CsMnInF6 (space group #74)
functional: r²SCAN+U
cell volume V (36 atoms): 659.9 Å³

MgB4O7 (space group Cc)
functional: r²SCAN+rVV10
cell volume V: 894.7 Å³
number of atoms in the cell: 96